At the r2SCAN+U fit to orders level, Rb3Mn2Cl7 (I4/mmm) shows a width of the magnon spectrum from mapping the energies of magnetic orders onto a spin model of 11 meV, a Weiss temperature θ from a fit to spin-configuration energies of -135 K, a magnon velocity from energy mapping of 5.9 km/s and a T_N^MF (total-energy mapping) of 113 K.